DFT results

1. PdSn3 [Cmce], +1% biaxial strain in the (001) plane, other dimensions held: r²SCAN average nearest-neighbor distance ⟨d_NN⟩ 2.827 Å, minimum distance from Pd to its nearest neighbors 2.814 Å, longest Pd–X distance (X = first-shell neighbor) 2.965 Å
2. 1T-PdSe2, +2.4% uniaxial strain along [0001], other dimensions held: r²SCAN average nearest-neighbor distance ⟨d_NN⟩ 2.529 Å, minimum distance from Se to its nearest neighbors 2.529 Å, longest Se–X distance (X = first-shell neighbor) 2.529 Å